Simulation summary

PBE run on In5Ga3N8 in P-4 finished: unit cell volume = 229.4 Å³, number of formula units Z = 1
r²SCAN+U run on Ca3Hg5Fe2O10 in Cm finished: unit cell volume = 633.2 Å³, number of formula units Z = 2, volume per atom = 15.83 Å³
PET-OMAD-S+D3(BJ) (machine-learned potential) run on NbSe2Cl2 in C2/m (remark: doubtful: it relaxed to a cell whose proportions differ from the given one's by over 8%) finished: unit cell volume = 419.4 Å³, number of atoms in the cell = 20, volume per atom = 20.97 Å³
GFN1-xTB (tight binding) run on WMo2S6 in P-6m2 (remark: doubtful: it relaxed to a cell whose proportions differ from the given one's by over 8%) finished: unit cell volume = 160.5 Å³, number of atoms in the cell = 9
PBEsol run on TiRuFeGe in F-43m finished: unit cell volume = 203.4 Å³, number of formula units Z = 4, volume per atom = 12.71 Å³
PBE run on Ir4Pd2ZnCuB4 in P1 finished: unit cell volume (12 atoms) = 149.1 Å³, volume per atom = 12.42 Å³
MACE-MPA-0 (machine-learned potential) run on Mg2CdZnO4 in P3m1 finished: unit cell volume (8 atoms) = 106.6 Å³
LDA run on tritin tetraoxide (Sn3O4) in P21/c finished: unit cell volume (14 atoms) = 219.1 Å³